When Na2ScO6I (space group R-3) is calculated with GGA-PBEsol, the volume of the unit cell (hexagonal axes, Z = 3) is 350.7 Å³.

When Na3Fe3NiO8 (space group R-3m) is calculated with GGA-PBEsol (remark: doubtful), the volume of the unit cell (hexagonal axes, Z = 3) is 446.7 Å³ and the volume per atom is 9.927 Å³.